Calculated properties

PBEsol gives Co4Pd3Fe2 (space group C2/m, No. 12) (remark: another spin order may be lower) a net moment per formula unit of 13.35 μB. v2-sregTM gives CrPd4Au (space group Pmmm, No. 47) (remark: other calculations of this phase find no net moment) a M_tot per f.u. of 3.11 Bohr magnetons. PBEsol gives V3MoO6 (space group R3, No. 146) (remark: other calculations of this phase find no net moment) a net magnetic moment of 3.08 μB per formula unit. r²SCAN+rVV10 gives CoAu2Mo2Te5 (space group P21/m, No. 11) (remark: the magnetic order is undecided) a total magnetic moment of 0.00 μB/formula unit. r2SCAN gives FeCo2Ir2 (space group P63/mmc, No. 194) a total moment μ_tot of 1.17 μB per formula unit. PBE gives α-AlF3 (space group R-3c) a total magnetic moment of 0.00 μB/formula unit. r²SCAN+rVV10 gives Mg2HgZnSe4 (space group I-42m, No. 121) a M_tot per f.u. of 0.00 Bohr magnetons. r2SCAN predicts that Ti2HgN (space group P63/mmc) has a total magnetic moment of 0.00 μB per formula unit. r²SCAN+U predicts that K3Ag2CrF9 (space group P-3m1, No. 164) has a magnetic moment of 4.00 μB/formula unit. r²SCAN+rVV10 gives K3PdH3 (space group P4/mbm, No. 127) a magnetic moment of 0.00 μB per formula unit. PBEsol gives CaY4Sb4Te (space group I4/mmm, No. 139) a magnetic moment of 0.00 μB/formula unit. r2SCAN predicts that CsC6O3NH4 (space group P21/c) has a magnetic moment of 0.00 μB/formula unit. PBEsol+SOC predicts that CoV (space group Pm-3m, No. 221) has a magnetic moment of 1.83 μB/formula unit. r2SCAN gives ScZrIrCo (space group F-43m, No. 216) a total magnetic moment of 1.05 μB per formula unit. r²SCAN+U gives CaBiPuO6 (space group P-31c, No. 163) a magnetic moment of 0.00 μB per formula unit. LDA (VWN) gives TiBiTe2 (space group P-6m2, No. 187) a total magnetic moment of 0.00 μB per formula unit. LDA gives FrRuF6 (space group R-3, No. 148) (remark: another spin order may be lower) a magnetic moment per formula unit of 3.00 μB. r²SCAN+rVV10 predicts that ScVSi (space group P4/nmm, No. 129) (remark: the magnetic order is undecided) has a total spin moment of 0.59 μB per formula unit. r2SCAN predicts that SrCuAl3 (space group I4mm, No. 107) has a magnetic moment of 0.00 μB per formula unit. r2SCAN gives CrPt4Ag3 (space group I4/mmm, No. 139) (remark: another spin order may be lower) a total spin moment per formula unit of 3.38 μB. vdW-DF-cx predicts that Fe3Zn (space group Immm) (remark: another spin order may be lower) has a total spin moment per formula unit of 6.58 μB. r2SCAN predicts that Cu2SiSe3 (space group Cc, No. 9) has a magnetic moment of 0.00 μB/formula unit. r2SCAN predicts that SrSi4O9 (space group P321, No. 150) has a total magnetic moment per formula unit of 0.00 μB. PBEsol gives BaCu4As2 (space group R-3m, No. 166) a magnetic moment of 0.00 μB per formula unit.